First-principles data

Li2Mg2O3 [R-3m] was studied in DFT-HSE06, where its net magnetic moment equals 0.00 μB/formula unit.
orthorhombic MgO2Pt [Cmmm, #65] was studied in DFT-r2SCAN, where its net magnetic moment equals 0.09 μB/formula unit.